compound, space group, theory, result
cesium ditungstate, "P2₁/c, #14", DFT-r2SCAN, volume of the conventional unit cell 812.2 Å³; number of atoms in the cell 44
PtPd, Pm-3m, SevenNet-l3i5 (machine-learned potential), volume of the conventional unit cell 31.48 Å³; number of atoms in the cell 2
TiSnS₂Se₂, "P1, #1", vdW-DF3-opt2, volume of the conventional unit cell (Z = 1) 137.6 Å³; volume per atom 22.94 Å³
Ca2Ir5Ga2, R-3m, DFT-r2SCAN, "volume of the conventional unit cell (hexagonal axes, Z = 6) 936.4 Å³"
cubic perovskite SrNbO3, Pm-3m, DFT-PBEsol, volume of the conventional unit cell (5 atoms) 64.87 Å³
ZrN, P63/mmc, SevenNet-0 (machine-learned potential), volume of the conventional unit cell (4 atoms) 50.73 Å³
Sr₃AsFBr₂, "P4/mmm, #123", DFT-PBEsol, volume of the conventional unit cell 220.0 Å³; number of atoms in the cell 7
SnGe₃Te₄, "R3̄m, #166", MACE-MPA-0 (machine-learned potential), "volume of the conventional unit cell (hexagonal axes, 24 atoms) 681.6 Å³; volume per atom 28.40 Å³"